| crystal | space group | case | theory | result |
|---|---|---|---|---|
| Ca2RhPt3Sb4 | P-4m2 | - | r2SCAN | interband ε2 (0.5 eV) 61; interband ε2 (0.75 eV) 38; interband ε2 (1 eV) 31; interband ε2 (1.25 eV) 22; interband ε2 (1.5 eV) 19; interband ε2 (2 eV) 9.6 |
| CdSnZn2Te4 | I-4 | +1.5% strain applied along the [001] axis | HSE06 | lowest optical phonon at the zone centre (negative if imaginary) 31.30 cm⁻¹ |
| Ti5Co | P63/mmc | - | r2SCAN | plasma frequency 2.45 eV; rms Fermi velocity 1.82 ×10⁵ m/s; resistivity times mean free path 16.4 ×10⁻¹⁶ Ω m²; lowest plasma frequency 2.33 eV; highest plasma frequency 2.50 eV; resistivity times mean free path along best axis 15.8 ×10⁻¹⁶ Ω m² |
| YRuGa | Pnma | - | r2SCAN | reflectance (450 nm) 51 %; reflectance (550 nm) 50 %; reflectance (633 nm) 56 %; reflectance (650 nm) 57 % |